Simulation summary

DFT-r2SCAN run on tetragonal cesium lead tribromide [I4/mcm] finished: volume of the unit cell = 814.6 Å³, number of atoms in the cell = 20
DFT-r2SCAN run on Ba2SrCrN4 [Pmmn] finished: volume of the unit cell = 293.6 Å³, number of formula units Z = 2
DFT-r2SCAN run on tetragonal Au3MnMg2Sb3 [I-4m2] finished: volume of the unit cell (18 atoms) = 403.6 Å³, volume per atom = 22.42 Å³
DFT-PBEsol run on In3GaSb2As6 [P3m1] finished: volume of the unit cell = 337.6 Å³, number of formula units Z = 1, volume per atom = 28.14 Å³